Simulation summary

At the SevenNet-0 (machine-learned potential) level, xenotime-type HoAsO4(110) (5.0 Å thick layer) shows an E_surf of 0.82 J/m².
According to DFT-r2SCAN, CdZnSeS(11-20) (P3m1, no. 156) (top layer CdZnSeS, then CdZnSeS) has an E_surf of 0.38 J/m².
At the DFT-r2SCAN level, the (01-18) surface of Zr4BN3 (R-3m) shows an E_surf of 1.49 J/m².
According to DFT-r2SCAN, the (0001) surface of Mg3Te2I2 (P-3m1) has an E_surf of 0.02 J/m².
At the r²SCAN+rVV10 level, C14H24(021) (C2/m, no. 12) shows an E_surf of 0.07 J/m².
At the DFT-r2SCAN level, ScTe(10-11) (P63/mmc, no. 194) shows an E_surf of 0.65 J/m².
According to DFT-r2SCAN, the (100) surface of L10 FeNi (P4/mmm) has an E_surf of 2.57 J/m².
According to r²SCAN+rVV10, the (100) surface of TlCd5O(OH)6F5 (Pm) (remark: may be polar) has an E_surf of 0.83 J/m².
At the SevenNet-l3i5 (machine-learned potential) level, Ti2Ni2GeSi(110) (Pmc21, no. 26) (9.7 Å thick layer) shows an E_surf of 2.00 J/m².
According to DFT-r2SCAN, a (31-3)-oriented surface of matsubaraite (Sr4Ti5Si4O22) (C2/m, no. 12) has an E_surf of 1.17 J/m².
At the MACE-MPA-0 (machine-learned potential) level, the (110) surface of MnCu2Al Heusler alloy (Fm-3m) (4.1 Å film) shows an E_surf of 1.42 J/m².
According to DFT-r2SCAN, the (20-21) surface of Ti6Sn2O (P-3m1) has an E_surf of 1.51 J/m².
According to DFT-r2SCAN, BaAg8(001) (Imm2, no. 44) has an E_surf of 0.64 J/m².
At the DFT-PBEsol level, Ag7Cu2(100) (C2/m, no. 12) (17.3 Å thick layer) shows an E_surf of 1.38 J/m².
According to DFT-r2SCAN, SiO2(110) (Fd-3m, no. 227) (top layer half a plane of O, then SiO) has an E_surf of 2.02 J/m². In the lab, SiO2 (amorphous) shows a mean surface energy of 0.259 J/m² (296 K, surface enthalpy, dried precipitated silica gel, heat of solution calorimetry).
At the HISS level, Pt2GeSi(100) (Pmc21, no. 26) (9.1 Å thick layer) (remark: doubtful: it includes the strain energy of another functional's geometry) shows an E_surf of 1.51 J/m².